Calculated properties

We ran HSE06 hybrid DFT on monoclinic NaC2O2 [P21/c, monoclinic] and found that its computed smallest valence-to-conduction band separation at the same k-point is 4.06 eV and its bandgap calculated with spin–orbit coupling (SOC) is 4.06 eV.

We ran r2SCAN meta-GGA on HfIrPdGa [I-4m2] and found that its EFG asymmetry parameter η at the Hf site is 0.00 and its EFG asymmetry parameter η at the Pd site is 0.00.